When Ag₂Sb₂Se₃S₃ (space group Cm, No. 8) is calculated with MACE-MPA-0 (machine-learned potential), the cell volume is 480.1 Å³, the number of atoms in the cell is 20 and the volume per atom is 24.01 Å³.

When ZrPt₃ (space group I4/mmm, No. 139) is calculated with SevenNet-0 (machine-learned potential), the cell volume is 134.1 Å³ and the number of atoms in the cell is 8.

When MgV₂S₄ (space group Fd3̄m, No. 227) is calculated with r2SCAN+rVV10, the cell volume (56 atoms) is 1066 Å³ and the volume per atom is 19.03 Å³.

When Zr₅Al₂B₈ (space group P3̄m1, No. 164) is calculated with DFT (r2SCAN), the cell volume is 183.5 Å³, the number of atoms in the cell is 15 and the volume per atom is 12.23 Å³.